Formula	Symmetry	Functional	Result
cubic GeTe	P$\bar{4}$3m, cubic	r2SCAN+D4	net magnetic moment μ 0.0 μB/atom
monoclinic CuBaSi$_{2}$As$_{3}$	P2$_{1}$/m, monoclinic	r2SCAN+rVV10	highest hole effective mass in any crystal direction 3.18 m0; vertical energy spacing from the valence band edge to the next band below 0.84 eV; smallest splitting between the lowest and next conduction bands near the conduction band minimum 0.62 eV; minimum VB1–VB2 splitting over states near the VBM 0.47 eV; max(⟨m$_{e}$*⟩, ⟨m$_{h}$*⟩) 0.62 m0; contrast in directionality between electrons and holes 10.4